When Sr vacancy in BaSr2GaO4F (I4/mcm) (in the growth that favours it most) is calculated with r2SCAN with HSE06 band edges (remark: further charges may be stable), the formation energy with Fermi level in mid gap is -0.11 eV.
We ran r2SCAN with HSE06 band edges on V_Sn in P4SiSnZn2 (#82) (in the growth that favours it most) (remark: further charges may be stable) and found that its formation energy with Fermi level in mid gap is 2.75 eV.
When Ga on Si's site in SrGa2Si2O8 (P21/c) (site 4e at 0.06 0.08 0.74, in the growth that favours it most) is calculated with r2SCAN with HSE06 band edges (remark: further charges may be stable), the formation energy with Fermi level in mid gap is 1.11 eV.
We ran r2SCAN with HSE06 band edges on Al_Mg in ordered Mg0.125Zn0.875Se (#216) (in the growth that favours it most) and found that its formation energy with Fermi level in mid gap is -0.56 eV.
We ran r2SCAN with HSE06 band edges on Mg on Na's site in Rb2NaHoF6 (I4/m) (in the growth that favours it most) (remark: further charges may be stable) and found that its formation energy with Fermi level in mid gap is -2.64 eV.
When H_i in Nb2O14S3 (#33) (in the growth that favours it most) is calculated with r2SCAN with HSE06 band edges, the formation energy with Fermi level in mid gap is -0.36 eV.